DFT results

We ran r2SCAN on Mo7Tc (Im-3m) and found that its relative spread of the superconducting gap Δ_k across the Fermi surface in r2SCAN is 53 %, its clean-limit coherence length (r2SCAN) is 61 nm, its intrinsic London penetration depth calculated with r²SCAN is 38 nm, its electron–phonon coupling constant times mean square phonon energy in r2SCAN is 363 meV² and its Allen-Dynes logarithmic average frequency ω_ln calculated with the r2SCAN functional is 21.2 meV.